When KSr2PuO6 (P2_1/c) is calculated with r2SCAN+U, the local magnetic moment on Pu is 1.24 μ_B.
We ran DFT-HSE06 on Cs3Mn2InCl9 (P-3m1) and found that its largest magnitude of the magnetisation integrated over one Mn-centred atomic sphere is 4.43 μ_B and its largest magnitude of the magnetisation integrated over one In-centred atomic sphere is 0.29 μ_B.